HSE06 + spin-orbit coupling gives p-type transport in CdI2-type MgI2 a highest power factor over relaxation time (300 K) of 9.2 ×10¹⁰ W/(m K² s), a highest power factor over relaxation time (600 K) of 24 ×10¹⁰ W/(m K² s) and a highest power factor over relaxation time (900 K) of 39 ×10¹⁰ W/(m K² s).

r2SCAN + spin-orbit coupling predicts that free carriers (electrons) in ordered GaSb0.5P0.5 (#122) has a highest power factor over relaxation time (300 K) of 20 ×10¹⁰ W/(m K² s), a highest power factor over relaxation time (600 K) of 70 ×10¹⁰ W/(m K² s) and a highest power factor over relaxation time (900 K) of 130 ×10¹⁰ W/(m K² s).

r2SCAN + spin-orbit coupling predicts that holes in CaPt3O6 (Cmmm) (remark: The undoped crystal's own electrons and holes change the coefficient by 10 μV/K or more up to 10¹⁸ per cm³ at 300 K, up to 10²⁰ at 600 K and up to 10²⁰ at 900 K, and the second set's often at heavier doping and lower temperature too. Those values hang on the gap, and on giving electrons and holes the same relaxation time. r2SCAN usually makes a gap too narrow. HSE06 gives these bands a gap of 1.02 eV) has a highest power factor over relaxation time (300 K) of 36 ×10¹⁰ W/(m K² s), a highest power factor over relaxation time (600 K) of 52 ×10¹⁰ W/(m K² s) and a highest power factor over relaxation time (900 K) of 58 ×10¹⁰ W/(m K² s).

HSE06 + spin-orbit coupling predicts that p-type transport in Ag1 Se2 Y1 (#19) has a highest power factor over relaxation time (with a coefficient of at least 100 microvolt per K, 600 K) of 8.0 ×10¹⁰ W/(m K² s) and a highest power factor over relaxation time (with a coefficient of at least 100 microvolt per K, 900 K) of 18 ×10¹⁰ W/(m K² s).

r2SCAN + spin-orbit coupling gives p-type transport in As1 P1 Si1 Zn1 (#9) a highest power factor over relaxation time (with a coefficient of at least 100 microvolt per K, 300 K) of 9.2 ×10¹⁰ W/(m K² s) and a highest power factor over relaxation time (with a coefficient of at least 100 microvolt per K, 600 K) of 42 ×10¹⁰ W/(m K² s).

r2SCAN + spin-orbit coupling gives free carriers (electrons) in Ba3 S1 Te2 (#164) a highest power factor over relaxation time (300 K) of 10 ×10¹⁰ W/(m K² s), a highest power factor over relaxation time (600 K) of 29 ×10¹⁰ W/(m K² s) and a highest power factor over relaxation time (900 K) of 49 ×10¹⁰ W/(m K² s).

r2SCAN + spin-orbit coupling gives free carriers (electrons) in Bi2 O9 Si3 (#176) a highest power factor over relaxation time (300 K) of 5.7 ×10¹⁰ W/(m K² s), a highest power factor over relaxation time (600 K) of 12 ×10¹⁰ W/(m K² s) and a highest power factor over relaxation time (900 K) of 14 ×10¹⁰ W/(m K² s).

r2SCAN + spin-orbit coupling predicts that p-type transport in MgGeO3 ilmenite has a highest power factor over relaxation time (300 K) of 27 ×10¹⁰ W/(m K² s), a highest power factor over relaxation time (600 K) of 37 ×10¹⁰ W/(m K² s) and a highest power factor over relaxation time (900 K) of 38 ×10¹⁰ W/(m K² s).

HSE06 + spin-orbit coupling predicts that free carriers (electrons) in Ge1 O2 (#40) has a highest power factor over relaxation time (300 K) of 2.9 ×10¹⁰ W/(m K² s), a highest power factor over relaxation time (600 K) of 8.0 ×10¹⁰ W/(m K² s) and a highest power factor over relaxation time (900 K) of 14 ×10¹⁰ W/(m K² s).

r2SCAN + spin-orbit coupling predicts that holes in Bi3InSn2Se8 (C2/m) (remark: The undoped crystal's own electrons and holes change the coefficient by 10 μV/K or more up to 10²⁰ per cm³ at 300 K, up to 10²⁰ at 600 K and up to 10²¹ at 900 K, and the second set's often at heavier doping and lower temperature too. Those values, of which some even have their sign reversed, hang on the gap, and on giving electrons and holes the same relaxation time. r2SCAN usually makes a gap too narrow. HSE06 gives these bands a gap of 0.08 eV) has a highest power factor over relaxation time (900 K) of 21 ×10¹⁰ W/(m K² s).

HSE06 + spin-orbit coupling predicts that holes in HfZr2Ni3PdAs4 (Pm) has a highest power factor over relaxation time (300 K) of 0.65 ×10¹⁰ W/(m K² s), a highest power factor over relaxation time (600 K) of 1.5 ×10¹⁰ W/(m K² s) and a highest power factor over relaxation time (900 K) of 1.5 ×10¹⁰ W/(m K² s).

r2SCAN + spin-orbit coupling gives free carriers (electrons) in Lu2 O4 Sr1 (#62) a highest power factor over relaxation time (300 K) of 3.9 ×10¹⁰ W/(m K² s), a highest power factor over relaxation time (600 K) of 11 ×10¹⁰ W/(m K² s) and a highest power factor over relaxation time (900 K) of 19 ×10¹⁰ W/(m K² s).

r2SCAN + spin-orbit coupling gives holes in cubic Na3PSe4 (I-43m) a highest power factor over relaxation time (300 K) of 7.4 ×10¹⁰ W/(m K² s), a highest power factor over relaxation time (600 K) of 23 ×10¹⁰ W/(m K² s) and a highest power factor over relaxation time (900 K) of 42 ×10¹⁰ W/(m K² s).

r2SCAN + spin-orbit coupling gives p-type transport in ordered Mg0.8Zn0.2Se (#160) a highest power factor over relaxation time (300 K) of 2.7 ×10¹⁰ W/(m K² s), a highest power factor over relaxation time (600 K) of 8.5 ×10¹⁰ W/(m K² s) and a highest power factor over relaxation time (900 K) of 20 ×10¹⁰ W/(m K² s).

r2SCAN + spin-orbit coupling predicts that free carriers (electrons) in H2 Mg1 O6 Se2 (#14) has a highest power factor over relaxation time (300 K) of 6.1 ×10¹⁰ W/(m K² s), a highest power factor over relaxation time (600 K) of 14 ×10¹⁰ W/(m K² s) and a highest power factor over relaxation time (900 K) of 21 ×10¹⁰ W/(m K² s).

HSE06 + spin-orbit coupling gives p-type transport in As2 Ba5 O1 S1 (#36) a highest power factor over relaxation time (300 K) of 3.9 ×10¹⁰ W/(m K² s), a highest power factor over relaxation time (600 K) of 8.5 ×10¹⁰ W/(m K² s) and a highest power factor over relaxation time (900 K) of 12 ×10¹⁰ W/(m K² s).